DFT results

## Ga5N4P (Imm2)
GGA-PBEsol results
Θ_D (elastic): 556.3 K